Simulation summary

According to r2SCAN+rVV10, CsBa2LaPt2Zn2C12 (space group P-3m1) has a unit cell volume (20 atoms) of 321.0 Å³ and a volume per atom of 16.05 Å³.
At the PET-OMat-S (machine-learned potential) level, Sc4SnAsTe2 (space group P2/m) shows a unit cell volume of 195.6 Å³, a number of formula units Z of 1 and a volume per atom of 24.46 Å³.
At the GGA-PBE level, InGaAlAs₃ (space group Cm, no. 8) shows a unit cell volume of 612.1 Å³ and a number of atoms in the cell of 24.
At the r²SCAN level, SrCuSn₃ (space group I4mm, no. 107) shows a unit cell volume (10 atoms) of 259.0 Å³.
According to PET-OMat-S (machine-learned potential), Fe₂Co₃Ni₃ (space group R3̄m, no. 166) has a unit cell volume (hexagonal axes, Z = 3) of 268.3 Å³.
According to r2SCAN+rVV10, Sr7Tl6I2 (space group I4/mmm) has a unit cell volume (Z = 2) of 1021 Å³.
According to optB86b-vdW, TaNbS (space group P4/nmm, no. 129) has a unit cell volume (6 atoms) of 100.8 Å³.
According to HSE, BaGa₂B₂O₇ (space group R32, no. 155) has a unit cell volume (hexagonal axes) of 564.0 Å³ and a number of atoms in the cell of 36.
According to HSE06+D3, ilmenite-type NaBiO₃ has a unit cell volume (hexagonal axes) of 410.4 Å³, a number of formula units Z of 6 and a volume per atom of 13.68 Å³.
At the PET-MAD-S 1.6+D3(BJ) (machine-learned potential) level, AlBNAs (space group P-6m2) shows a unit cell volume of 63.55 Å³ and a number of formula units Z of 1.
At the rev-vdW-DF2 level, TlI-type TlBr shows a unit cell volume (8 atoms) of 268.5 Å³ and a volume per atom of 33.56 Å³.
At the vdW-DF2 level, RbNCO (space group R3m, no. 160) shows a unit cell volume (hexagonal axes, Z = 3) of 278.4 Å³.
At the GGA-PBEsol level, pyrite-type PtP₂ (space group Pa3̄, no. 205) shows a unit cell volume (Z = 4) of 184.5 Å³.
At the GGA-PBEsol level, InGaBi₂ (space group P4̄m2, no. 115) shows a unit cell volume of 139.0 Å³ and a number of formula units Z of 1.
According to PET-MAD-S 1.6 (machine-learned potential), InAl₂P₂As (space group P3m1, no. 156) has a unit cell volume (Z = 1) of 137.9 Å³ and a volume per atom of 22.98 Å³.
According to GGA-PBEsol, BaMgAu (space group P4/nmm, no. 129) has a unit cell volume of 172.7 Å³ and a number of formula units Z of 2.
At the PET-OMat-S (machine-learned potential) level, WMn (space group R3̄m, no. 166) (remark: not the ground state) shows a unit cell volume (hexagonal axes, Z = 3) of 83.95 Å³.
According to r2SCANh, cubic Fe₃O₄ has a unit cell volume of 588.6 Å³, a number of atoms in the cell of 56 and a volume per atom of 10.51 Å³.
At the r²SCAN level, Ba2Ag (space group Amm2) shows a unit cell volume (6 atoms) of 284.2 Å³.
At the PBE+U level, Pb₅ZrCr₄O₁₅ (space group Cmm2, no. 35) shows a unit cell volume of 660.5 Å³ and a number of atoms in the cell of 50.
According to r²SCAN, CdB₂O₄ (space group I4̄, no. 82) has a unit cell volume (14 atoms) of 129.8 Å³.
According to MS-B86bl, InSbO₃ (space group R3m, no. 160) has a unit cell volume (hexagonal axes, Z = 3) of 246.6 Å³.
At the PET-MAD-S 1.6 (machine-learned potential) level, LaPt5 (space group P6/mmm) shows a unit cell volume (Z = 1) of 112.0 Å³.
At the GGA-PBE level, InGaNSb (space group Pmm2, no. 25) shows a unit cell volume of 87.16 Å³ and a number of atoms in the cell of 4.